Computed values

| Crystal | Space group | Method | Result |
|---|---|---|---|
| Ba₄TeS₃ | Pm3̄m, No. 221 | PBEsol | volume of the conventional unit cell 276.3 Å³; number of formula units Z 1 |
| AlIn2AuO6 | P-1 | r2SCAN | volume of the conventional unit cell (10 atoms) 112.6 Å³ |
| TaVMoC₂ | R3m, No. 160 | PET-OMat-S (machine-learned potential) | volume of the conventional unit cell (hexagonal axes) 173.3 Å³; number of atoms in the cell 15 |
| LaPd₂Ga | R3̄m, No. 166 | PET-OMAD-S (machine-learned potential) | volume of the conventional unit cell (hexagonal axes, Z = 3) 243.4 Å³ |
| MgSbO₂F | P2₁/m, No. 11 | rVV10 | volume of the conventional unit cell (Z = 2) 139.1 Å³; volume per atom 13.91 Å³ |
| ZrTiTe4 | P-3m1 | rev-vdW-DF2 | volume of the conventional unit cell 169.0 Å³; number of formula units Z 1 |
| PbSn₂ZnTe₄ | Pmm2, No. 25 | LDA | volume of the conventional unit cell (8 atoms) 232.1 Å³ |
| In₂NP | P3m1, No. 156 | AM05 | volume of the conventional unit cell 80.68 Å³; number of atoms in the cell 4; volume per atom 20.17 Å³ |
| PtAl2 | I4/mmm | PBEsol | volume of the conventional unit cell 89.46 Å³; number of atoms in the cell 6; volume per atom 14.91 Å³ |
| MgCdGa4O8 | F-43m | WC | volume of the conventional unit cell 617.9 Å³; number of formula units Z 4; volume per atom 11.03 Å³ |
| Cs₂RbNi₂F₉ | P6₃/mmc, No. 194 | PBE+U | volume of the conventional unit cell 511.3 Å³; number of formula units Z 2; volume per atom 18.26 Å³ |
| triiron silicide | Pm3̄n, No. 223 | r2SCAN | volume of the conventional unit cell (8 atoms) 92.88 Å³ |
| Cu₂CdSiTe₄ | Ama2, No. 40 | PET-OMat-S (machine-learned potential) | volume of the conventional unit cell (Z = 4) 920.2 Å³ |
| BaMg2Bi2 | Pnma | r2SCAN | volume of the conventional unit cell (Z = 4) 673.6 Å³ |
| RbCrI₃ | P2₁/c, No. 14 | r²SCAN+rVV10 | volume of the conventional unit cell 735.0 Å³; number of formula units Z 4; volume per atom 36.75 Å³ |
| HfZr₃Ti₃Mg | P3m1, No. 156 | SOGGA | volume of the conventional unit cell (16 atoms) 318.7 Å³ |